YP5 (space group P21/m), electrons; r2SCAN with spin–orbit coupling (remark: The undoped crystal's own electrons and holes change the coefficient by 10 μV/K or more up to 10¹⁹ per cm³ at 600 K and up to 10¹⁹ at 900 K, and the second set's often at heavier doping and lower temperature too. Those values hang on the gap, and on giving electrons and holes the same relaxation time. r2SCAN usually makes a gap too narrow. HSE06 gives these bands a gap of 0.70 eV); (S²σ/τ)_max at T = 300 K: 3.8 ×10¹⁰ W/(m K² s); (S²σ/τ)_max at T = 600 K: 11 ×10¹⁰ W/(m K² s); (S²σ/τ)_max at T = 900 K: 21 ×10¹⁰ W/(m K² s)
In2GeS4 (space group C2/m), electrons; r2SCAN with spin–orbit coupling (remark: The undoped crystal's own electrons and holes change the coefficient by 10 μV/K or more up to 10¹⁹ per cm³ at 900 K, and the second set's often at heavier doping and lower temperature too. Those values hang on the gap, and on giving electrons and holes the same relaxation time. r2SCAN usually makes a gap too narrow. HSE06 gives these bands a gap of 1.15 eV); (S²σ/τ)_max at T = 300 K: 10 ×10¹⁰ W/(m K² s); (S²σ/τ)_max at T = 600 K: 29 ×10¹⁰ W/(m K² s); (S²σ/τ)_max at T = 900 K: 49 ×10¹⁰ W/(m K² s)
CN (space group Pnnm), holes; r2SCAN with spin–orbit coupling; (S²σ/τ)_max at T = 300 K: 4.0 ×10¹⁰ W/(m K² s); (S²σ/τ)_max at T = 600 K: 10 ×10¹⁰ W/(m K² s); (S²σ/τ)_max at T = 900 K: 18 ×10¹⁰ W/(m K² s)
BaLaAgO$_{3}$ (space group P2$_{1}$/m), hole transport; r2SCAN with spin–orbit coupling; (S²σ/τ)_max at T = 300 K: 18 ×10¹⁰ W/(m K² s); (S²σ/τ)_max at T = 600 K: 26 ×10¹⁰ W/(m K² s); (S²σ/τ)_max at T = 900 K: 28 ×10¹⁰ W/(m K² s)
CsGaS$_{2}$-mC16, hole transport; HSE06 with spin–orbit coupling; (S²σ/τ)_max at T = 300 K: 13 ×10¹⁰ W/(m K² s); (S²σ/τ)_max at T = 600 K: 27 ×10¹⁰ W/(m K² s); (S²σ/τ)_max at T = 900 K: 32 ×10¹⁰ W/(m K² s)
BaZn$_{3}$V$_{2}$O$_{8}$(OH)$_{2}$ (space group R$\bar{3}$m), hole transport; HSE06 with spin–orbit coupling; (S²σ/τ)_max at T = 300 K: 14 ×10¹⁰ W/(m K² s); (S²σ/τ)_max at T = 600 K: 28 ×10¹⁰ W/(m K² s); (S²σ/τ)_max at T = 900 K: 36 ×10¹⁰ W/(m K² s)
In7GaP8 (space group F-43m), electrons; r2SCAN with spin–orbit coupling; (S²σ/τ)_max at T = 300 K: 1.2 ×10¹⁰ W/(m K² s); (S²σ/τ)_max at T = 600 K: 3.1 ×10¹⁰ W/(m K² s); (S²σ/τ)_max at T = 900 K: 8.3 ×10¹⁰ W/(m K² s)
MoO$_{3}$ (space group Cmcm), n-type carriers; HSE06 with spin–orbit coupling; (S²σ/τ)_max at T = 300 K: 25 ×10¹⁰ W/(m K² s); (S²σ/τ)_max at T = 600 K: 53 ×10¹⁰ W/(m K² s); (S²σ/τ)_max at T = 900 K: 79 ×10¹⁰ W/(m K² s)
KCaP$_{3}$O$_{9}$ (space group P$\bar{6}$c2), n-type carriers; HSE06 with spin–orbit coupling; (S²σ/τ)_max at T = 300 K: 3.0 ×10¹⁰ W/(m K² s); (S²σ/τ)_max at T = 900 K: 16 ×10¹⁰ W/(m K² s)
CsSCN (space group Pnma), hole transport; r2SCAN with spin–orbit coupling; (S²σ/τ)_max at T = 300 K: 18 ×10¹⁰ W/(m K² s); (S²σ/τ)_max at T = 600 K: 22 ×10¹⁰ W/(m K² s); (S²σ/τ)_max at T = 900 K: 21 ×10¹⁰ W/(m K² s)
LiBaZr$_{2}$F$_{11}$ (space group I4/m), n-type carriers; r2SCAN with spin–orbit coupling (remark: The electrons are so heavy that they may hop rather than move in bands, which the calculation assumes); (S²σ/τ)_max at T = 300 K: 1.9 ×10¹⁰ W/(m K² s); (S²σ/τ)_max at T = 600 K: 1.9 ×10¹⁰ W/(m K² s); (S²σ/τ)_max at T = 900 K: 2.7 ×10¹⁰ W/(m K² s)
TiSnGeO$_{6}$ (space group P$\bar{3}$1c), n-type carriers; HSE06 with spin–orbit coupling; (S²σ/τ)_max at T = 300 K: 7.4 ×10¹⁰ W/(m K² s); (S²σ/τ)_max at T = 600 K: 20 ×10¹⁰ W/(m K² s); (S²σ/τ)_max at T = 900 K: 32 ×10¹⁰ W/(m K² s)
BiRhO3 (space group Pnma), electrons; r2SCAN with spin–orbit coupling (remark: The undoped crystal's own electrons and holes change the coefficient by 10 μV/K or more up to 10¹⁹ per cm³ at 600 K and up to 10²⁰ at 900 K, and the second set's often at heavier doping and lower temperature too. Those values hang on the gap, and on giving electrons and holes the same relaxation time. r2SCAN usually makes a gap too narrow. HSE06 gives these bands a gap of 1.65 eV); (S²σ/τ)_max at T = 300 K: 11 ×10¹⁰ W/(m K² s); (S²σ/τ)_max at T = 600 K: 37 ×10¹⁰ W/(m K² s); (S²σ/τ)_max at T = 900 K: 60 ×10¹⁰ W/(m K² s)
Cs$_{3}$ZnH$_{5}$ (space group I4/mcm), n-type carriers; HSE06 with spin–orbit coupling; (S²σ/τ)_max at T = 300 K: 11 ×10¹⁰ W/(m K² s); (S²σ/τ)_max at T = 600 K: 34 ×10¹⁰ W/(m K² s); (S²σ/τ)_max at T = 900 K: 61 ×10¹⁰ W/(m K² s)
red HgI$_{2}$, hole transport; r2SCAN with spin–orbit coupling; maximum PF/τ at 300 K with a Seebeck coefficient of at least 100 μV/K in magnitude: 3.0 ×10¹⁰ W/(m K² s); maximum PF/τ at 600 K with a Seebeck coefficient of at least 100 μV/K in magnitude: 12 ×10¹⁰ W/(m K² s)
BaReH$_{9}$ (space group P6$_{3}$/mmc), hole transport; HSE06 with spin–orbit coupling; (S²σ/τ)_max at T = 900 K: 24 ×10¹⁰ W/(m K² s)
barium tetragermanate-type BaSi$_{4}$O$_{9}$ (space group P321), n-type carriers; r2SCAN with spin–orbit coupling; maximum PF/τ at 300 K with a Seebeck coefficient of at least 100 μV/K in magnitude: 3.7 ×10¹⁰ W/(m K² s); maximum PF/τ at 600 K with a Seebeck coefficient of at least 100 μV/K in magnitude: 12 ×10¹⁰ W/(m K² s)
SrCaGe (space group Pnma), electrons; HSE06 with spin–orbit coupling; maximum PF/τ at 300 K with a Seebeck coefficient of at least 100 μV/K in magnitude: 3.3 ×10¹⁰ W/(m K² s); maximum PF/τ at 600 K with a Seebeck coefficient of at least 100 μV/K in magnitude: 12 ×10¹⁰ W/(m K² s)
MgAl$_{2}$Se$_{4}$ (space group R$\bar{3}$m), hole transport; HSE06 with spin–orbit coupling; (S²σ/τ)_max at T = 300 K: 3.6 ×10¹⁰ W/(m K² s); (S²σ/τ)_max at T = 600 K: 14 ×10¹⁰ W/(m K² s); (S²σ/τ)_max at T = 900 K: 28 ×10¹⁰ W/(m K² s)
Zn$_{2}$Ge$_{2}$As$_{3}$P (space group C2), hole transport; r2SCAN with spin–orbit coupling (remark: The undoped crystal's own electrons and holes change the coefficient by 10 μV/K or more up to 10¹⁸ per cm³ at 900 K, and the second set's often at heavier doping and lower temperature too. Those values hang on the gap, and on giving electrons and holes the same relaxation time. r2SCAN usually makes a gap too narrow. HSE06 gives these bands a gap of 1.30 eV); maximum PF/τ at 300 K with a Seebeck coefficient of at least 100 μV/K in magnitude: 7.5 ×10¹⁰ W/(m K² s); maximum PF/τ at 600 K with a Seebeck coefficient of at least 100 μV/K in magnitude: 32 ×10¹⁰ W/(m K² s)
CsAgCl$_{3}$ (space group I4/mmm), hole transport; HSE06 with spin–orbit coupling; (S²σ/τ)_max at T = 300 K: 0.034 ×10¹⁰ W/(m K² s); (S²σ/τ)_max at T = 600 K: 0.52 ×10¹⁰ W/(m K² s); (S²σ/τ)_max at T = 900 K: 1.6 ×10¹⁰ W/(m K² s)
Be$_{2}$(BO$_{3}$)(OH)·H$_{2}$O (space group P1), hole transport; HSE06 with spin–orbit coupling; (S²σ/τ)_max at T = 300 K: 17 ×10¹⁰ W/(m K² s); (S²σ/τ)_max at T = 600 K: 19 ×10¹⁰ W/(m K² s); (S²σ/τ)_max at T = 900 K: 17 ×10¹⁰ W/(m K² s)
quaternary Heusler TiFeCoAl, n-type carriers; r2SCAN with spin–orbit coupling (remark: The undoped crystal's own electrons and holes change the coefficient by 10 μV/K or more up to 10¹⁹ per cm³ at 600 K and up to 10²⁰ at 900 K, and the second set's often at heavier doping and lower temperature too. Those values, of which some even have their sign reversed, hang on the gap, and on giving electrons and holes the same relaxation time. HSE06 gives these bands a gap of 1.43 eV); (S²σ/τ)_max at T = 300 K: 46 ×10¹⁰ W/(m K² s); (S²σ/τ)_max at T = 600 K: 88 ×10¹⁰ W/(m K² s); (S²σ/τ)_max at T = 900 K: 110 ×10¹⁰ W/(m K² s)
rhombohedral B$_{4}$C (space group R$\bar{3}$m), n-type carriers; HSE06 with spin–orbit coupling; (S²σ/τ)_max at T = 300 K: 22 ×10¹⁰ W/(m K² s); (S²σ/τ)_max at T = 600 K: 51 ×10¹⁰ W/(m K² s); (S²σ/τ)_max at T = 900 K: 70 ×10¹⁰ W/(m K² s)